[revPBE] FeIr2Ni (P-6m2) (remark: another spin order may be lower): net magnetic moment = 1.32 μB/formula unit
[r2SCAN] CaLa4CeNb6O24 (P-1): magnetic moment = 0.00 μB/formula unit
[r2SCAN] orthorhombic CuCoAsO4 (#63): total magnetic moment per formula unit = 0.00 μB
[PBEsol] HfTi3C4 (Pm-3m): net magnetisation = 0.00 μB per formula unit
[r2SCAN] orthorhombic YOsIr (#74): total spin moment = 0.00 μB/formula unit
[HSE06] Pt3AlNi4 (Pmm2) (remark: another spin order may be lower): net magnetic moment = 4.28 μB per formula unit
[PBE+U] monoclinic SrCoC2O6 (#12): net magnetic moment = 0.00 μB/formula unit
[r2SCAN] monoclinic SrTi2H6 (#11): total spin moment per formula unit = 0.00 μB
[r2SCAN+U] hexagonal ScAlO3 (#194): magnetic moment = 0.00 μB per formula unit
[r2SCAN+U+rVV10] trigonal FeIrCl6 (#163): magnetic moment per formula unit = 0.00 μB
[HSE06+D3(BJ)] trigonal VPtS2Se2 (#156) (remark: another spin order may be lower): total magnetic moment = 1.00 μB/formula unit
[r2SCAN] hexagonal SrIr2Ga3 (#191): total magnetic moment = 0.00 μB per formula unit
[PBE] Ca2NiOsO6 (P21/c): magnetic moment = 0.00 μB/formula unit
[r2SCAN+U] monoclinic CoMnO2 (#14): total magnetic moment = 0.00 μB/formula unit
[r2SCAN] tetragonal YbHgF4 (#123): net moment = 0.70 μB/formula unit
[r2SCAN+rVV10] orthorhombic BeGe2P2 (#52): total magnetic moment = 0.00 μB/formula unit
[PBE] orthorhombic K2HfSe3 (#36): magnetic moment = 0.00 μB/formula unit
[r2SCAN] NaCl-type LaTe: net moment per formula unit = 0.00 μB
[PBEsol] tetragonal CeSeF (#129) (remark: other calculations of this phase find no net moment): magnetic moment = 0.95 μB/formula unit
[r2SCAN+rVV10] PbGeTe2 (R-3m): net moment per formula unit = 0.00 μB
[r2SCAN] tetragonal SrCu2GeS4 (#121): total magnetic moment = 0.00 μB per formula unit
[r2SCAN+rVV10] cubic AlSb: magnetic moment = 0.00 μB/formula unit
[r2SCAN+rVV10] trigonal MgGe2Te3 (#164): total magnetization per formula unit = 0.00 μ_B
[r2SCAN] Zr6Cd2O (Fm-3m): magnetic moment = 1.81 μB/formula unit